With r2SCAN + spin-orbit coupling, we obtain for hexagonal La₃CuSnSe₇ [P6₃] an intrinsic σ/τ at 900 K of 0.00061 ×10¹⁸ per Ω m s.
With r2SCAN + spin-orbit coupling, we obtain for tetragonal ThPSe [P4/nmm] (remark: The undoped crystal's own electrons and holes change the coefficient by 10 μV/K or more up to 10²¹ per cm³ at 300 K, up to 10²¹ at 600 K and up to 10²¹ at 900 K, and the second set's often at heavier doping and lower temperature too. Those values hang on the overlap, and on giving electrons and holes the same relaxation time. r2SCAN can close a real gap) a σ_aa/τ at zero doping and T = 300 K of 620 ×10¹⁸ per Ω m s, a σ_aa/τ at zero doping and T = 600 K of 620 ×10¹⁸ per Ω m s and a σ_aa/τ at zero doping and T = 900 K of 630 ×10¹⁸ per Ω m s.
With HSE06 + spin-orbit coupling, we obtain for pyrochlore Ca₂Sb₂O₇ an intrinsic σ/τ at 900 K of 0.0020 ×10¹⁸ per Ω m s.
With r2SCAN + spin-orbit coupling, we obtain for tetragonal MgHgTe₂ [P4̄m2] (remark: The undoped crystal's own electrons and holes change the coefficient by 10 μV/K or more up to 10¹⁸ per cm³ at 900 K, and the second set's often at heavier doping and lower temperature too. Those values hang on the gap, and on giving electrons and holes the same relaxation time. r2SCAN usually makes a gap too narrow. HSE06 gives these bands a gap of 1.13 eV) an intrinsic σ/τ at 600 K of 0.0012 ×10¹⁸ per Ω m s and an intrinsic σ/τ at 900 K of 0.031 ×10¹⁸ per Ω m s.
Calculations on YNbPt2Sn2 [Pmn21] with HSE06 + spin-orbit coupling yield an intrinsic σ/τ at 600 K of 0.00083 ×10¹⁸ per Ω m s and an intrinsic σ/τ at 900 K of 0.029 ×10¹⁸ per Ω m s.
With r2SCAN + spin-orbit coupling, we obtain for hexagonal KHgSb [P6₃/mmc] (remark: The undoped crystal's own electrons and holes change the coefficient by 10 μV/K or more up to 10¹⁸ per cm³ at 300 K, up to 10²⁰ at 600 K and up to 10²⁰ at 900 K, and the second set's often at heavier doping and lower temperature too. Those values, of which some even have their sign reversed, hang on the gap, and on giving electrons and holes the same relaxation time. r2SCAN usually makes a gap too narrow. HSE06 gives these bands a gap of 0.29 eV) an intrinsic σ/τ at 300 K of 0.14 ×10¹⁸ per Ω m s, an intrinsic σ/τ at 600 K of 1.7 ×10¹⁸ per Ω m s and an intrinsic σ/τ at 900 K of 4.6 ×10¹⁸ per Ω m s.
Calculations on Ga3AsTeSe2 [Cm] with r2SCAN + spin-orbit coupling (remark: The undoped crystal's own electrons and holes change the coefficient by 10 μV/K or more up to 10¹⁸ per cm³ at 600 K and up to 10¹⁹ at 900 K, and the second set's often at heavier doping and lower temperature too. Those values, of which some even have their sign reversed, hang on the gap, and on giving electrons and holes the same relaxation time. r2SCAN usually makes a gap too narrow. HSE06 gives these bands a gap of 0.85 eV) yield a σ/τ (undoped, best-conducting axis, 300 K) of 0.00050 ×10¹⁸ per Ω m s, a σ/τ (undoped, best-conducting axis, 600 K) of 0.082 ×10¹⁸ per Ω m s, a σ/τ (undoped, best-conducting axis, 900 K) of 0.58 ×10¹⁸ per Ω m s, a second-largest principal value of intrinsic σ/τ at 300 K of 0.00035 ×10¹⁸ per Ω m s, a second-largest principal value of intrinsic σ/τ at 600 K of 0.061 ×10¹⁸ per Ω m s and a second-largest principal value of intrinsic σ/τ at 900 K of 0.43 ×10¹⁸ per Ω m s.
Calculations on monoclinic K₂Cu₂GeS₄ [P2/c] with r2SCAN + spin-orbit coupling yield a σ/τ (undoped, best-conducting axis, 900 K) of 0.00033 ×10¹⁸ per Ω m s, a second-largest principal value of intrinsic σ/τ at 900 K of 0.00029 ×10¹⁸ per Ω m s and an undoped electrical conductivity over relaxation time along the third principal axis at 900 K of 0.00018 ×10¹⁸ per Ω m s.
With HSE06 + spin-orbit coupling, we obtain for trigonal Mo₂SeS₃ [P3m1] an intrinsic σ/τ at 600 K of 8.3e-05 ×10¹⁸ per Ω m s and an intrinsic σ/τ at 900 K of 0.0059 ×10¹⁸ per Ω m s.
With HSE06 + spin-orbit coupling, we obtain for SrYCuSe2S [Cmcm] a σ_aa/τ at zero doping and T = 900 K of 5.2e-05 ×10¹⁸ per Ω m s, a relaxation-time-normalized electrical conductivity of the undoped crystal parallel to the b axis at 900 K of 3e-05 ×10¹⁸ per Ω m s and a c-axis electrical conductivity per relaxation time σ/τ of the undoped material at 900 K of 2.1e-05 ×10¹⁸ per Ω m s.
With HSE06 + spin-orbit coupling, we obtain for 1T-ZrS₂ a σ_aa/τ at zero doping and T = 900 K of 0.00063 ×10¹⁸ per Ω m s and a c-axis electrical conductivity per relaxation time σ/τ of the undoped material at 900 K of 0.00068 ×10¹⁸ per Ω m s.
Calculations on Zr2N2S [P63/mmc] with r2SCAN + spin-orbit coupling (remark: The undoped crystal's own electrons and holes change the coefficient by 10 μV/K or more up to 10¹⁸ per cm³ at 900 K, and the second set's often at heavier doping and lower temperature too. Those values hang on the gap, and on giving electrons and holes the same relaxation time. r2SCAN usually makes a gap too narrow. HSE06 gives these bands a gap of 1.43 eV) yield a σ_aa/τ at zero doping and T = 600 K of 0.00074 ×10¹⁸ per Ω m s, a σ_aa/τ at zero doping and T = 900 K of 0.024 ×10¹⁸ per Ω m s, a c-axis electrical conductivity per relaxation time σ/τ of the undoped material at 600 K of 0.00057 ×10¹⁸ per Ω m s and a c-axis electrical conductivity per relaxation time σ/τ of the undoped material at 900 K of 0.017 ×10¹⁸ per Ω m s.